Calculated properties

When HfSe8Sn3 (I-42m, tetragonal) is calculated with PBE, the volume of the conventional unit cell (Z = 2) is 640.9 Å³. When CoGaMoRh5 (Pmmm, orthorhombic) is calculated with r2SCAN, the volume of the conventional unit cell (8 atoms) is 107.6 Å³. We ran PBE on BeHgS2 (P4/mmm, tetragonal) and found that its volume of the conventional unit cell (4 atoms) is 71.42 Å³. We ran SevenNet-l3i5+D3(BJ) (machine-learned potential) on ordered Zn0.5Cd0.5GeO3 (R3, rhombohedral) and found that its volume of the conventional unit cell (hexagonal axes) is 307.8 Å³ and its number of atoms in the cell is 30. We ran PBEsol on rock-salt CaO (Fm-3m) and found that its volume of the conventional unit cell (Z = 4) is 109.8 Å³. When ZrNb2N (P4/nmm) is calculated with PET-OMAD-S (machine-learned potential), the volume of the conventional unit cell (Z = 2) is 119.7 Å³ and the volume per atom is 14.96 Å³. We ran EAM (force field) on Co3PtNi2 (I41/amd) and found that its volume of the conventional unit cell is 274.2 Å³, its number of formula units Z is 4 and its volume per atom is 11.43 Å³. When Ge2Si2TiZr (F222, orthorhombic) is calculated with rev-vdW-DF2, the volume of the conventional unit cell is 392.2 Å³, the number of formula units Z is 4 and the volume per atom is 16.34 Å³.